Computed values

* RbAlTiO4 (space group P6_3): r2SCAN+rVV10 volume of the unit cell (14 atoms) 234.9 Å³
* Zr4C2SbSe (space group P-6m2): r2SCAN unit-cell volume (8 atoms) 138.2 Å³, volume per atom 17.28 Å³
* In2AlP2N (space group P3m1): PET-MAD-S 1.6 (machine-learned potential) cell volume (6 atoms) 122.0 Å³
* NaAuRe2O8 (space group I-4): r2SCAN unit-cell volume (Z = 2) 334.0 Å³
* Mg3Cd2ZnO6 (space group P3m1): PBEsol volume of the unit cell (12 atoms) 159.3 Å³
* In4GaSbAs4 (space group I-4): HSE06 conventional cell volume 568.4 Å³, number of formula units Z 2
* TaRh2 (space group Cmcm): SevenNet-l3i5 (machine-learned potential) unit cell volume (12 atoms) 185.1 Å³
* Ga2AlN2P (space group Imm2): HSE06 unit-cell volume 164.4 Å³, number of formula units Z 2
* CrRhS3 (space group P2_1/m): r2SCAN+rVV10 conventional cell volume 170.3 Å³, number of atoms in the cell 10
* Li4CdGe2TeSe6 (space group Cc): r2SCAN+rVV10 volume of the unit cell 1396 Å³, number of formula units Z 4
* CuAlSe2 (space group R3m): r2SCAN unit cell volume (hexagonal axes) 262.0 Å³, number of atoms in the cell 12
* Cd5SeTe4 (space group R3m): MACE-MPA-0 (machine-learned potential) conventional cell volume (hexagonal axes) 1064 Å³, number of formula units Z 3, volume per atom 35.47 Å³
* MgCd2ZnSe4 (space group Amm2): PET-OMat-S (machine-learned potential) cell volume V 439.9 Å³, number of atoms in the cell 16
* TiMo (space group Cmme): EAM (force field) cell volume V 132.3 Å³, number of atoms in the cell 8
* SnGeC12 (space group R3m): GFN1-xTB (tight binding) conventional cell volume (hexagonal axes) 314.8 Å³, number of formula units Z 3, volume per atom 7.495 Å³
* Mg2Er (space group I4_1/amd): r2SCAN unit cell volume 310.6 Å³, number of formula units Z 4